ordered Rb0.2K0.8H [C2/m] | DFT-r2SCAN | Rb 4p electron count per atom (filled states): 6.0 | normalized first moment of the occupied Rb 4p projected density of states about the VBM: -10.32 eV | K 3p electron count per atom (filled states): 6.0 | normalized first moment of the occupied K 3p projected density of states about the VBM: -12.97 eV | H 1s electron count per atom (filled states): 1.6 | normalized first moment of the occupied H 1s projected density of states about the VBM: -0.36 eV
Ta3B2S [P63/mmc] | DFT-r2SCAN | Ta 5d electron count per atom (filled states): 3.9 | EF-referenced center of mass of the occupied Ta 5d partial DOS: -4.11 eV | B 2p electron count per atom (filled states): 2.6 | EF-referenced center of mass of the occupied B 2p partial DOS: -3.88 eV | S 3p electron count per atom (filled states): 4.5 | EF-referenced center of mass of the occupied S 3p partial DOS: -6.30 eV